Simulation summary

When trigonal yttrium silver tin chloride YAgSnCl6 (P-31c) is calculated with r²SCAN+rVV10, the energy above hull is 37 meV/atom, the cohesive energy is 3.82 eV/atom, the density is 3.56 g/cm³ and the formation energy with spin-orbit coupling is -1.716 eV/atom.
We ran r²SCAN+rVV10 on monoclinic silver mercury iodide AgHgI (Pm) and found that its energy above hull is 65 meV/atom, its cohesive energy is 1.92 eV/atom, its density is 8.08 g/cm³ and its formation energy with spin-orbit coupling is -0.109 eV/atom.
We ran r²SCAN+U+rVV10 on sanguite (Cl3CuK) and found that its energy above hull is 23 meV/atom and its density is 2.86 g/cm³. As measured, Cl3CuK (P21/c) has a density of 2.86 g/cm³ (monoclinic).
We ran DFT-r2SCAN on monoclinic BaCsHO4Si (P2_1) and found that its energy above hull is 50 meV/atom, its cohesive energy is 5.17 eV/atom and its density is 4.20 g/cm³.
We ran DFT-r2SCAN on triclinic CuO8RbS2 (P-1) and found that its energy above hull is 31 meV/atom, its cohesive energy is 4.18 eV/atom and its density is 3.33 g/cm³.
When triclinic Br5CGd3 (P-1) is calculated with r²SCAN+rVV10, the energy above hull is 0.0 meV/atom, the cohesive energy is 4.90 eV/atom and the density is 5.78 g/cm³.
We ran r²SCAN+rVV10 on C11H15NO4 (P21) and found that its energy above hull is 163 meV/atom, its cohesive energy is 4.73 eV/atom and its density is 1.41 g/cm³.
When monoclinic silver gold chloride AgAuCl2 (C2/m) is calculated with r²SCAN+rVV10, the energy above hull is 59 meV/atom, the cohesive energy is 2.85 eV/atom, the density is 6.79 g/cm³ and the formation energy with spin-orbit coupling is -0.437 eV/atom.
We ran DFT-r2SCAN on double perovskite Ba2MgO6U and found that its energy above hull is 0.0 meV/atom, its cohesive energy is 6.14 eV/atom, its density is 7.12 g/cm³ and its formation energy with spin-orbit coupling is -3.339 eV/atom. In the lab, Ba2MgO6U (Fm-3m) shows a formation enthalpy of -3245.9 kJ/mol (perovskite type, 298.15 K, solution calorimetry).
We ran r²SCAN+rVV10 on monoclinic As2S4Sr (Cc) and found that its energy above hull is 85 meV/atom, its cohesive energy is 3.68 eV/atom and its density is 3.41 g/cm³.
When ZnMn2O4 (I41/amd) is calculated with r²SCAN+U, the energy above hull is 0.0 meV/atom and the density is 5.24 g/cm³. Experimentally, ZnMn2O4 (I41/amd) has a density of 5.2 g/cm³ (hetaerolite).
We ran DFT-r2SCAN on orthorhombic silver palladium gold oxide AgPdAuO4 (Imma) and found that its energy above hull is 100 meV/atom, its cohesive energy is 3.35 eV/atom, its density is 8.45 g/cm³ and its formation energy with spin-orbit coupling is -0.253 eV/atom.
When SrCaZn2F8 (I-4) is calculated with DFT-r2SCAN, the energy above hull is 20 meV/atom, the cohesive energy is 4.55 eV/atom and the density is 4.21 g/cm³.
We ran r²SCAN+rVV10 on orthorhombic sodium calcium mercury antimonide Na2CaHgSb2 (Pmc2_1) and found that its energy above hull is 0.0 meV/atom, its cohesive energy is 2.48 eV/atom, its density is 5.36 g/cm³ and its formation energy with spin-orbit coupling is -0.694 eV/atom.
We ran r²SCAN+rVV10 on Rb3GdI4Br2 (C2) and found that its energy above hull is 68 meV/atom, its cohesive energy is 3.32 eV/atom, its density is 3.72 g/cm³ and its formation energy with spin-orbit coupling is -1.751 eV/atom.
When tetragonal barium neptunium nitride Ba4NpN5 (I4) is calculated with DFT-r2SCAN, the energy above hull is 0.0 meV/atom, the cohesive energy is 4.59 eV/atom, the density is 6.96 g/cm³ and the formation energy with spin-orbit coupling is -0.971 eV/atom.
When monoclinic thallium rhenium fluoride TlReF6 (C2/m) is calculated with DFT-r2SCAN, the energy above hull is 0.0 meV/atom, the cohesive energy is 4.19 eV/atom, the density is 6.32 g/cm³ and the formation energy with spin-orbit coupling is -2.301 eV/atom.
When trigonal CrCsO6Te (P312) is calculated with DFT-r2SCAN, the energy above hull is 103 meV/atom, the cohesive energy is 4.17 eV/atom, the density is 4.45 g/cm³ and the formation energy with spin-orbit coupling is -1.552 eV/atom.
When trigonal thallium cadmium manganese fluoride Tl3Cd2MnF9 (P-3m1) is calculated with r²SCAN+U, the energy above hull is 3 meV/atom, the density is 7.15 g/cm³ and the formation energy with spin-orbit coupling is -2.331 eV/atom.
When orthorhombic ordered Cs0.6Li0.4I (Imm2) is calculated with r²SCAN+rVV10, the energy above hull is 1 meV/atom, the cohesive energy is 2.91 eV/atom, the density is 4.26 g/cm³ and the formation energy with spin-orbit coupling is -1.613 eV/atom.
When monoclinic niobium chloride NbCl5 (P2_1/c) is calculated with r²SCAN+rVV10, the energy above hull is 0.0 meV/atom, the cohesive energy is 3.80 eV/atom and the density is 2.86 g/cm³. In experiments on NbCl5 (monoclinic, C2/m), the density is 2.75 g/cm³.
When monoclinic PoRb2Se2Ti (C2/m) is calculated with r²SCAN+rVV10, the energy above hull is 21 meV/atom, the cohesive energy is 3.65 eV/atom, the density is 4.36 g/cm³ and the formation energy with spin-orbit coupling is -1.220 eV/atom.
We ran DFT-r2SCAN on orthorhombic zinc gallium tantalum nitride Zn2GaTaN4 (Pmn2_1) and found that its energy above hull is 2 meV/atom, its cohesive energy is 4.79 eV/atom, its density is 7.43 g/cm³ and its formation energy with spin-orbit coupling is -0.677 eV/atom.
We ran DFT-r2SCAN on monoclinic BaPd(NO2)4·H2O (P2_1/c) and found that its energy above hull is 90 meV/atom, its cohesive energy is 4.08 eV/atom and its density is 3.37 g/cm³.